wurtzite CdTe (P63mc) | Stillinger-Weber (force field) | volume of the unit cell (4 atoms) 135.9 Å³
CoCu (P63/mmc) | DFT (PBEsol) | volume of the unit cell 43.80 Å³ | number of atoms in the cell 4 | volume per atom 10.95 Å³
Na3BrCl2 (P-3m1) | r2SCAN meta-GGA | volume of the unit cell (Z = 1) 140.6 Å³
Ba8Ge2AsP (I4/mmm) | r2SCAN meta-GGA | volume of the unit cell 984.0 Å³ | number of formula units Z 2